Simulation summary

When ScO₂ (space group C2/m) is calculated with r²SCAN, the mass density is 4.03 g/cm3 and the E_hull (compound itself excluded from the hull) is 72 meV atom⁻¹.

When Rb₂PbZnF₆ (space group Fm-3m) is calculated with GGA-PBEsol, the static dielectric constant ε0 is 19.

When Rb₂OsO₂Cl₄ (space group I4/mmm) is calculated with r²SCAN+rVV10, the distance to the convex hull is 4 meV atom⁻¹, the cohesive energy Ec is 3.90 eV/atom, the mass density is 4.02 g/cm3 and the ΔEf with SOC is -1.548 eV/atom.

We ran r²SCAN+rVV10 on AlInP₂ (112) [zincblende (110)] on top of BAs (110) and found that its work of interfacial separation is 1.28 J/m², its shortest film–substrate distance is 1.98 angstrom and its interfacial dipole is -0.06 eV.